DFT results

AlB2GaSb4 (Cm) was studied in PBEsol, where its unit cell volume equals 365.3 Å³ and its number of formula units Z equals 2. Cd2Li3MgP3 (C2/m) was studied in r2SCAN, where its unit cell volume (36 atoms) equals 674.6 Å³. Within r2SCAN+rVV10, HgMn5Rb2Te8Tl2 (Pba2) is found to have a unit cell volume (Z = 2) of 1156 Å³. SnGe (P63mc) was studied in PBEsol, where its unit cell volume equals 113.9 Å³, its number of atoms in the cell equals 4 and its volume per atom equals 28.48 Å³. Within r2SCAN, Ga3Pd3Sc (R-3) is found to have a unit cell volume (hexagonal axes) of 692.2 Å³ and a number of atoms in the cell of 42. Within PBE, α-GeTe (R3m) is found to have a unit cell volume (hexagonal axes) of 167.1 Å³, a number of formula units Z of 3 and a volume per atom of 27.86 Å³. NiPr2Sn6 (Cmmm) was studied in r2SCAN, where its unit cell volume (Z = 2) equals 465.3 Å³. CuLu2O6Ru (P2_1/c) was studied in HSE06, where its unit cell volume (20 atoms) equals 225.0 Å³. Within r2SCAN, WC-type tantalum carbide (P-6m2) is found to have a unit cell volume (2 atoms) of 23.00 Å³. TiTa3 (Fm-3m) was studied in LDA, where its unit cell volume equals 269.2 Å³ and its number of formula units Z equals 4. Within PET-OMat-S (machine-learned potential), Co2MgS2Sn2 (C2/m) is found to have a unit cell volume (Z = 2) of 248.8 Å³ and a volume per atom of 17.77 Å³. Within PBEsol, Pd5SiV (P4/mmm) is found to have a unit cell volume of 101.5 Å³ and a number of formula units Z of 1. AsBaCo2O8P (R3) was studied in PBE, where its unit cell volume (hexagonal axes, Z = 3) equals 509.5 Å³ and its volume per atom equals 13.06 Å³. PtV7 (I4/mmm) was studied in PBE, where its unit cell volume (16 atoms) equals 216.8 Å³. Within r2SCAN, Ba2Ir3O8 (P-1) is found to have a unit cell volume (Z = 1) of 197.3 Å³. bismuth dioxide (C2/c) was studied in HSE06, where its unit cell volume equals 349.0 Å³ and its number of atoms in the cell equals 24. Within PBEsol, HfNbO8VZr (I-4) is found to have a unit cell volume (Z = 2) of 255.4 Å³. Within r2SCAN, manganese pyrophosphate (P2_1/c) is found to have a unit cell volume of 249.5 Å³ and a number of atoms in the cell of 22. YFe3Ge2 (P6/mmm) was studied in r2SCAN, where its unit cell volume equals 92.58 Å³ and its number of formula units Z equals 1. spinel mercury chromium sulfide was studied in r2SCAN+rVV10, where its unit cell volume (Z = 8) equals 1078 Å³. Al2Os (I4/mmm) was studied in PBEsol, where its unit cell volume (6 atoms) equals 82.55 Å³. Within r2SCAN+U, La2NiO6Ru (P2_1/c) is found to have a unit cell volume of 246.4 Å³ and a number of formula units Z of 2. diphosphorus trisulfide (Pnma) was studied in SCAN+rVV10, where its unit cell volume equals 411.2 Å³ and its number of atoms in the cell equals 20. montroydite (mercuric oxide) was studied in PET-MAD-S 1.6+D3(BJ) (machine-learned potential), where its unit cell volume (8 atoms) equals 129.2 Å³.